First-principles data

1. CrLi<sub>2</sub>O<sub>3</sub> (C2/c), transition: Néel: HSE06 fit to orders, Monte Carlo T_N from exchange constants fitted to HSE06 energies of spin configurations 31 K